Simulation summary

Crystal  Symmetry  System  Method  Remark  Result
CaNi₂Ga intermetallic  P6₃/mmc  -  r2SCAN  -  theoretical density 5.309 g/cm^3; average nearest-neighbor distance 2.483 angstrom; a-axis lattice constant 4.097 angstrom; cell parameter along the c axis 9.776 angstrom; ⟨d⟩ from the Ca site to its 2 NNs 2.768 angstrom
ordered Mg₀.₅Zn₀.₅HfPt₂  R-3m  (10-10)-oriented surface, d_slab = 5.2 Å  HISS  doubtful: it includes the strain energy of another functional's geometry  surface energy 1.5 J m-2
Mg₄ZrRh₅ intermetallic  P4/mmm  -  r2SCAN  -  mean Bader effective charge Q_B of Mg 1.58 e; mean Bader effective charge Q_B of Zr 1.64 e; mean Bader effective charge Q_B of Rh -1.59 e
interface between amorphous Ta₀.₉Al₀.₁O₂.₄ and 4H-SiC  -  -  r²SCAN with hybrid band edges  a learned potential made the glass; this method failed a lab check: barrier for electrons  conduction band offset (barrier for electrons) 0.238 eV
K2MoBr5Cl  C2  -  r²SCAN+U+rVV10  -  minimum Mo–Cl interatomic distance 2.37 angstrom; minimum Mo–Br interatomic distance 2.53 angstrom; minimum K–Br interatomic distance 3.40 angstrom
Zr3Rh4Sn  Pm  -  r2SCAN  -  CIELAB lightness 77; a* value -3; b* value 1; CIE 1976 a,b chroma 3
LiYbBi intermetallic  Pnma  -  r²SCAN with spin–orbit coupling  The undoped crystal's own electrons and holes change the coefficient by 10 μV/K or more up to 10²¹ per cm³ at 300 K, up to 10²¹ at 600 K and up to 10²¹ at 900 K, and the second set's often at heavier doping and lower temperature too. Those values, of which some even have their sign reversed, hang on the overlap, and on giving electrons and holes the same relaxation time. r2SCAN can close a real gap; The holes are so heavy that they may hop rather than move in bands, which the calculation assumes  relaxation-time-normalized electrical conductivity of the undoped crystal parallel to the c axis at room temperature 36 ×10¹⁸ per Ω m s; relaxation-time-normalized electrical conductivity of the undoped crystal parallel to the c axis at 600 K 66 ×10¹⁸ per Ω m s; relaxation-time-normalized electrical conductivity of the undoped crystal parallel to the c axis at 900 K 89 ×10¹⁸ per Ω m s
HgInGaSe₂S₂  C2  -  r2SCAN  -  atomic volume 26 Å3/atom
GdScSi  I4/mmm  -  optPBE-vdW  -  net magnetic moment μ 2.6 μB per atom
SiS2  P21/c  As on Si's site  r²SCAN+rVV10 with HSE06 band edges  -  PL band width W(300 K) for hole capture by the -1 state 0.41 eV
thionyl dichloride  P2₁/c  under 1 GPa  HSE06+BSE  -  electron–hole binding energy of the lowest direct excitonic state 2.013 eV; optical gap (lowest bright exciton) 2.688 eV; n_BSE(589 nm) 2.068
MgIn₈ intermetallic  I4/mmm  (001)-oriented surface, d_slab = 7.3 Å  BEEF-vdW  -  surface energy 0.3 J m-2